compound  space group  method  result
ZnBe$_{2}$O$_{3}$  No. 36  r2SCANh  calculated E$_{g}$^dir 5.57 eV; volumetric mass density 4.47 g cm⁻³
M-type lutetium tantalate  No. 15  HSE  calculated E$_{g}$^dir 5.90 eV
KSnP  No. 186  HSE  calculated E$_{g}$^dir 1.53 eV
RbSnS$_{4}$  No. 14  HSE  calculated E$_{g}$^dir 2.41 eV
NiFeO(AsO4)  C2/m  r2SCAN+U  calculated E$_{g}$^dir 2.65 eV
Ca$_{2}$Sn$_{3}$Te$_{5}$  No. 139  HSE  calculated E$_{g}$^dir 0.72 eV
Na$_{2}$TiTeO$_{6}$  No. 146  HSE  calculated E$_{g}$^dir 4.51 eV
ZnBeBr4  I-4  HSE  calculated E$_{g}$^dir 5.26 eV
K$_{2}$TeSe$_{2}$  No. 44  r²SCAN  calculated E$_{g}$^dir 0.87 eV
Th$_{2}$O$_{2}$NF  No. 160  HSE  calculated E$_{g}$^dir 4.54 eV; volumetric mass density 9.82 g cm⁻³; formation energy ΔE$_{cp}$ relative to the most competing phases 35 meV per atom
CsInMo$_{2}$O$_{8}$  No. 147  HSE  calculated E$_{g}$^dir 5.71 eV
NaBaBO$_{3}$  No. 12  r²SCAN  calculated E$_{g}$^dir 4.48 eV
Na$_{4}$UO$_{5}$  No. 87  HSE  calculated E$_{g}$^dir 4.17 eV
LaY$_{2}$GaO$_{6}$  No. 36  HSE  calculated E$_{g}$^dir 5.64 eV
LaCeTeF$_{4}$  No. 160  HSE  calculated E$_{g}$^dir 3.02 eV; volumetric mass density 6.42 g cm⁻³
tin(II) oxalate (SnC$_{2}$O$_{4}$)  No. 15  HSE  calculated E$_{g}$^dir 3.84 eV